Computed values

At the DFT-r2SCAN level, Mn2MgSr2P2O2 in No. 139 shows a unit-cell volume (18 atoms) of 302.0 Å³ and a volume per atom of 16.78 Å³.
At the DFT-PBEsol level, TiHf2Ge2 in No. 127 shows a unit-cell volume (10 atoms) of 175.3 Å³.
According to AM05, ordered Sc0.8Ga0.2N in No. 166 has a unit-cell volume (hexagonal axes) of 324.7 Å³ and a number of atoms in the cell of 30.
At the DFT-r2SCAN level, Li7Zn in No. 225 shows a unit-cell volume (Z = 4) of 586.9 Å³ and a volume per atom of 18.34 Å³.
According to HSE06+D3(BJ), C14H14Cl2N2OZn in No. 2 (remark: doubtful: the cell isn't fully relaxed) has a unit-cell volume (Z = 2) of 725.7 Å³ and a volume per atom of 10.67 Å³.
According to r2SCAN+rVV10, Nb2TaSe4S2 in No. 8 has a unit-cell volume (18 atoms) of 387.5 Å³.
According to DFT-PBEsol, SnSrS3 in No. 62 has a unit-cell volume of 443.3 Å³ and a number of atoms in the cell of 20.
According to DFT-r2SCAN, CsCl-type PdMn (remark: not the ground state) has a unit-cell volume (2 atoms) of 30.10 Å³ and a volume per atom of 15.05 Å³.
At the MACE-MPA-0 (machine-learned potential) level, FeNi3 in No. 12 shows a unit-cell volume of 89.43 Å³ and a number of atoms in the cell of 8.
At the DFT-PBEsol level, ZnPdRhTa in No. 119 shows a unit-cell volume of 116.1 Å³ and a number of formula units Z of 2.
At the r2SCAN+D4 level, C2H8BrN in No. 12 shows a unit-cell volume of 480.5 Å³ and a number of formula units Z of 4.
According to DFT-r2SCAN, Zn4PbSSe4 in No. 160 has a unit-cell volume (hexagonal axes) of 737.7 Å³ and a number of formula units Z of 3.
According to optB88-vdW, Zn3MgO4 in No. 156 has a unit-cell volume of 97.67 Å³ and a number of formula units Z of 1.
At the DFT-PBEsol level, Ga3BP4 in No. 121 shows a unit-cell volume of 562.7 Å³, a number of formula units Z of 4 and a volume per atom of 17.59 Å³.
At the DFT-r2SCAN level, Zr4BN2 in No. 12 shows a unit-cell volume (14 atoms) of 207.2 Å³.
According to PET-OMat-S (machine-learned potential), TaMo2B2 in P4/mbm has a unit-cell volume (Z = 2) of 119.0 Å³ and a volume per atom of 11.90 Å³.